Bi3CrO7 in C2221, No. 20 was studied in hybrid DFT (HSE06), where its largest magnitude of the magnetisation integrated over one Cr-centred atomic sphere equals 2.17 μ_B and its largest magnitude of the magnetisation integrated over one O-centred atomic sphere equals 0.27 μ_B. Within hybrid DFT (HSE06), MnFe3V2(PO4)6 in P1, No. 1 is found to have a largest magnitude of the magnetisation integrated over one Fe-centred atomic sphere of 4.00 μ_B, a largest magnitude of the magnetisation integrated over one Mn-centred atomic sphere of 3.27 μ_B and a largest magnitude of the magnetisation integrated over one V-centred atomic sphere of 1.59 μ_B. Ac2MoSbO8 in P-1 was studied in hybrid DFT (HSE06), where its largest magnitude of the magnetisation integrated over one Mo-centred atomic sphere equals 0.48 μ_B. K2Cu(C2O4)2·4H2O in P21/c, No. 14 was studied in hybrid DFT (HSE06), where its largest magnitude of the magnetisation integrated over one Cu-centred atomic sphere equals 0.75 μ_B.